DFT results

crystal & space group & method & energy of formation [eV per atom] \\
\hline
Fe$_{4}$Ni$_{3}$Pt$_{4}$ intermetallic & Immm, #71 & r2SCAN & -0.2 \\